According to r2SCAN+rVV10, tetragonal adamantane (C10H16) has an elastic constant C11 of 20.7 GPa, an elastic constant C12 of 5.2 GPa, an elastic constant C13 of 9.4 GPa, an elastic constant C33 of 16.5 GPa, an elastic constant C44 of 9.8 GPa and an elastic constant C66 of 8.0 GPa.
At the r2SCAN with HSE06 band edges level, Pt3Sn on SiGe(001) (remark: this method failed its lab check) shows an electron barrier height of 0.89 eV and a hole barrier height of 0.14 eV.
According to r2SCAN+rVV10, monoclinic LiTl2YCl6 (P2_1/c) has a nearest-neighbour Li–Cl distance of 2.55 Å, a nearest-neighbour Y–Cl distance of 2.62 Å and a nearest-neighbour Tl–Cl distance of 3.21 Å.
According to r2SCAN+SOC, electrons as charge carriers in rhombohedral Sr3CaPtO6 (R-3c) has a thermopower at room temperature for a doping level of 1e+18 cm⁻³ of -783 μV/K, a thermopower at room temperature for a doping level of 1e+19 cm⁻³ of -584 μV/K, a thermopower at room temperature for a doping level of 1e+20 cm⁻³ of -386 μV/K and a thermopower at room temperature for a doping level of 1e+21 cm⁻³ of -191 μV/K.